Computed values

Task: estimate the DFT (r2SCAN) result for Pd6Ag2BAs [R-3].
Answer: unit cell volume (hexagonal axes, Z = 3) 468.9 Å³

Q: What does DFT (LDA) give for MgTe [P-3m1]?
A: The unit cell volume is 123.4 Å³ and the number of formula units Z is 2.

Q: What does DFT (r2SCAN) give for HfSiC₂ [P3m1]?
A: The unit cell volume (Z = 1) is 52.36 Å³ and the volume per atom is 13.09 Å³.

Q: What does PET-OMat-S (machine-learned potential) give for MoNiAs [P6̄2m]?
A: The unit cell volume (9 atoms) is 123.0 Å³.